Calculated properties

MgZn4SSe4 (I-4m2), on the lattice of CdZn4SSe4 by MS1 → computed bandgap energy 2.02 eV
monoclinic Mn3Fe3(PO4)4 (No. 4) by r2SCAN+U → mean atoms-in-molecules (AIM) charge on Mn 1.59 e, mean atoms-in-molecules (AIM) charge on Fe 1.53 e, mean atoms-in-molecules (AIM) charge on P 3.88 e, mean atoms-in-molecules (AIM) charge on O -1.55 e
triclinic C16H22Br6F2N2Sn (No. 2) by r2SCAN+rVV10 → heat of formation -0.31 eV atom⁻¹
tetragonal YMnPdSi2 (No. 119) by r2SCAN → EFG V_zz (Pd) -1.38 ×10²¹ V/m², electric field gradient asymmetry η at the palladium nucleus 0.36, abs(C_Q) for Pd 22.0 MHz, maximum palladium nuclear quadrupole resonance (NQR) frequency 6.45 MHz, EFG V_zz (Si) -1.89 ×10²¹ V/m², electric field gradient asymmetry η at the silicon nucleus 0.05
rhombohedral PbSc2RuO6 (No. 146), +2% biaxial strain in the (0001) plane, other dimensions held by LDA → density of states within about 0.2 eV of the Fermi energy 0.502 states/eV per atom, spin polarization near the Fermi level -94.77 %, largest on-site spin moment 1.380 μB
orthorhombic La3MoO7 (No. 19) by r2SCAN+U → net spin moment 0.00 Bohr magnetons per atom
tetragonal Pd3Pt4Sb (No. 139) by r2SCAN → N(E_F) 1.07 per eV per atom
Pr2Ru2O7 (Fd-3m) by r2SCAN → 5d orbital population per Pr atom (occupied states) 1.2, centroid of the occupied Pr 5d PDOS (E_VBM = 0) -4.52 eV, 4d orbital population per Ru atom (occupied states) 5.9, centroid of the occupied Ru 4d PDOS (E_VBM = 0) -3.48 eV, 2p orbital population per O atom (occupied states) 4.9, centroid of the occupied O 2p PDOS (E_VBM = 0) -4.09 eV
monoclinic CsCeCuI6 (No. 5) by r2SCAN+rVV10 → volume 45.3 Å³ per atom
tetragonal ordered CaSe0.5S0.5 (No. 123) by r2SCAN with spin–orbit coupling → spin-orbit split-off energy 0.26 eV, valence-band spin-splitting energy 0.00 meV, spin-splitting parameter α of the valence band 0.00 eV Å, spin splitting of the conduction band 0.00 meV, spin-splitting parameter α of the conduction band 0.00 eV Å
CsLiSO3·2H2O (Cm), electrons by HSE06 with spin–orbit coupling → (PF/τ)_max (300 K) 8.8 ×10¹⁰ W/(m K² s), (PF/τ)_max (600 K) 22 ×10¹⁰ W/(m K² s), (PF/τ)_max (900 K) 34 ×10¹⁰ W/(m K² s)
Ta2GaC MAX phase (No. 194), +2.4% uniaxial strain along [1-100], other dimensions held by HSE06 → lowest ω_opt(Γ) (< 0 if imaginary) 61.47 cm⁻¹